Calculations on Al2CsAgO4 [P-6m2, No. 187] with r²SCAN yield a density of 5.685 g/cm³, a mean distance to the nearest neighbour of 2.075 Å, a lattice constant a of 3.030 Å, a lattice constant c of 13.18 Å and a mean distance from the Cs site to its 2 nearest neighbours of 2.629 Å.
Calculations on Ba2SrCdS4 [P2/m, No. 10] with r²SCAN yield a density of 4.432 g/cm³, a mean distance to the nearest neighbour of 2.977 Å, a lattice constant a of 7.463 Å, a lattice constant b of 4.305 Å, a lattice constant c of 7.486 Å and a β of the conventional cell of 110.1 °.
Calculations on La2SiP [Cmcm, No. 63] with HSE06 yield a density of 5.17 g/cm³ and an energy above competing phases of 4 meV/atom.
Calculations on kotoite-type cadmium orthoborate with r²SCAN yield a density of 5.83 g/cm³, an energy above competing phases of -11 meV/atom and a cohesive energy of 4.89 eV/atom.
Calculations on Co21Ga2B6 [Fm-3m, No. 225] with r²SCAN yield a density of 8.53 g/cm³, an energy above competing phases of 33 meV/atom, a cohesive energy of 5.01 eV/atom and a states at Fermi level of 0.89 per eV per atom.
Calculations on Nb2MoIr [P4/mmm, No. 123] with r²SCAN yield a density of 11.96 g/cm³, a mean distance to the nearest neighbour of 2.767 Å, a lattice constant a of 3.231 Å, a lattice constant c of 6.300 Å and a mean distance from the Ir site to its 8 nearest neighbours of 2.792 Å.
With r²SCAN, we obtain for stannite-type Cu2CdSiTe4 a density of 5.78 g/cm³, an energy above competing phases of 10 meV/atom and a cohesive energy of 3.06 eV/atom. Experimentally, it has a density of 5.8811 g/cm³ (tetragonal, calculated from X-ray cell).
With r²SCAN, we obtain for Y2Cu4As5 [I4/mmm, No. 139] a density of 6.855 g/cm³, a mean distance to the nearest neighbour of 2.604 Å, a lattice constant a of 3.932 Å, a lattice constant c of 25.27 Å and a mean distance from the As site to its first shell of neighbours of 2.681 Å.